{"formula": "monoclinic YIn3S6", "sg": "P2_1/m", "case": "at a temperature of 600 K", "xc": "DFT-r2SCAN", "lattice thermal conductivity [W/(m K)]": 0.94, "isotopically pure lattice thermal conductivity [W/(m K)]": 0.95, "lattice thermal conductivity in 100 nm grains [W/(m K)]": 0.85, "lattice thermal diffusivity [mm²/s]": 0.51, "isochoric heat capacity [MJ/(m³ K)]": 1.87, "heat capacity weighted anharmonic linewidth percent of frequency": 7.9}
{"formula": "trigonal Sc2Ge3Br12", "sg": "P-31m", "case": "start: r²SCAN", "xc": "GW (G0W0@r2SCAN)", "calculated band gap [eV]": 3.85}
{"formula": "Ba2CaIn2As4", "sg": "C2/m", "xc": "r2SCAN+rVV10", "mean phonon frequency (Ba) [cm-1]": 77, "mean phonon frequency (Ca) [cm-1]": 164, "mean phonon frequency (In) [cm-1]": 116, "mean phonon frequency (As) [cm-1]": 136}
{"formula": "trigonal Ga5AlP3N3", "sg": "P3m1", "xc": "PET-MAD-S 1.6 (machine-learned potential)", "lowest optical phonon at the zone centre (negative if imaginary) [cm⁻¹]": 57.37}
{"formula": "η-AuSn4", "sg": "Ccce", "xc": "PBEsol + SOC", "phonon-limited resistivity at 300 K [μΩ cm]": 30.0}
{"formula": "tetragonal YCo2BGe", "sg": "I4mm", "xc": "optB88-vdW", "density of states within about 0.2 eV of the Fermi level [states/eV per atom]": 0.504}
{"formula": "orthorhombic Ca3Ga4O9", "sg": "Cmm2", "xc": "DFT-r2SCAN", "electron mass (along a) [m_e]": 0.37, "electron mass (along b) [m_e]": 0.39, "electron mass (along c) [m_e]": 0.41}
{"formula": "orthorhombic Ag2BiMnS4", "sg": "Pmn2_1", "xc": "DFT-r2SCAN", "log moment slope with log volume": 0.78, "hydrostatic bulk modulus [GPa]": 42.3}
{"formula": "Ca4Ta2O9", "sg": "P21/c", "case": "Ca on Ta's site, site 4e at 0.33 0.51 0.16, in the growth that favours it most", "xc": "r2SCAN with HSE06 band edges", "formation energy with Fermi level in mid gap [eV]": 1.92}
{"formula": "orthorhombic InGaN2", "sg": "Pmc2_1", "case": "mobile electrons", "xc": "PBEsol on HSE06 bands", "density of states mass of all valleys at 300 K [m_e]": 0.14, "effective density of states at 300 K [×10¹⁹ per cm³]": 0.13, "modelled Seebeck coefficient at 1e18 per cm3 at 300 K [μV/K]": -210, "modelled highest power factor at 300 K [μW/(cm K²)]": 17, "electronic permittivity": 6.20, "static permittivity": 11.4}
{"formula": "cubic CdSe(100) on AlSb(100), coincidence cell 2", "xc": "r2SCAN+rVV10", "shortest distance across [Å]": 2.52}
{"formula": "trigonal Hf2TiSnC4", "sg": "P3m1", "xc": "DFT-PBEsol", "remark": "doubtful", "static dielectric constant": 21.1}